Crystal; Symmetry; Case; experiment; Functional; Result
Ni2ZrSc; Fm-3m, no. 225; neutral antisite zirconium on the nickel sublattice, cell size N_atoms = 32; -; mBEEF; density of states N(E) averaged over approximately E_F ± 0.4 eV 0.913 states/eV per atom
NbEu3O6; P21/c, no. 14; -; -; DFT-r2SCAN; E_f -3.25 eV/atom
C8H8O2; P-1, no. 2; -; -; DFT-r2SCAN; non-SOC r2SCAN band gap 3.34 eV
Nb2UO6; C2/m, no. 12; -; -; r2SCAN+U; size of the spin moment per uranium atom with spin-orbit interaction included 1.59 μ_B
CdBr2; P3m1, no. 156; -; CdBr2 (R-3m): band gap 4.5 eV; DFT (LDA); theoretical minimum direct band gap 2.570 eV
TbPO4; I41/amd; at 600 K; -; DFT-r2SCAN; "frequency at 50% cumulative lattice thermal conductivity 72 cm-1; frequency at 90% cumulative lattice thermal conductivity 178 cm-1"
arsenopyrite-type RhP2; -; silicon atom occupying a phosphorus lattice site, at (0.17, 0.12, 0.81) on a 4e lattice site; -; DFT-HSE06; "acceptor ionization energy (0/-1) 0.00 eV; acceptor level (0/-1) below E_c 0.82 eV"
Mn2BiSrO6; I4mm, no. 107; -; -; DFT-r2SCAN; magnetic ordering (Curie) temperature 436 K
In2PtSr; Cmcm, no. 63; -; -; DFT-r2SCAN; E_f -0.80 eV/atom
Ga8Pt3Ca3; C2/m, no. 12; -; -; DFT-r2SCAN; "unscreened free-carrier plasma energy ħω_p 3.71 eV; unscreened plasma energy (minimum over polarisation directions) 2.58 eV; lowest plasmon excitation energy 14.17 eV; Q_LSP (−ε′/ε″) at 633 nm 0.14; solar absorptivity of the opaque material 37 %; visible light transmission (VLT) through a 10 nm film 21 %"
TiV3Ru4; Pmmm; -; -; DFT-r2SCAN; "imaginary part of the dielectric constant due to interband transitions at 3 eV 31; imaginary part of the dielectric constant due to interband transitions at 5 eV 14"
NZP-type RbZr2P3O12; -; chlorine atom occupying an oxygen lattice site, 36f (0.05, 0.21, 0.2); -; DFT-HSE06; "transition level (+1/-1) above E_v 4.26 eV; transition level (+1/-1) below E_c 2.07 eV"